Simulation summary

compound & symmetry & method & lattice vibrational entropy at 50 K [J/(mol K)] & lattice vibrational entropy at 100 K [J/(mol K)] & lattice vibrational entropy at 200 K [J/(mol K)] & lattice vibrational entropy at 298 K [J/(mol K)] & lattice vibrational entropy at 600 K [J/(mol K)] & lattice vibrational entropy at 1000 K [J/(mol K)] \\
\hline
CaCuSi4O10 & P4/ncc & r²SCAN & 19 & 66 & 166 & 258 & 470 & 654 \\
tetragonal Hf₂Ni₄Sb₄Zr & I4̄2m, #121 & r²SCAN & 30 & 113 & 261 & 361 & 547 & 685 \\
tetragonal Au₂F₈Hg & P4/mcc, #124 & r²SCAN & 52 & 124 & 241 & 329 & 503 & 639 \\
orthorhombic ErISe & Pmmn, #59 & r2SCAN+rVV10 & 26.4 & 60.6 & 106.2 & 135.0 & 186.6 & 224.7 \\